Pd4SiGe3 in #25
functional: DFT-PBEsol
volume of the conventional unit cell: 154.8 Å³
number of atoms in the cell: 8
volume per atom: 19.35 Å³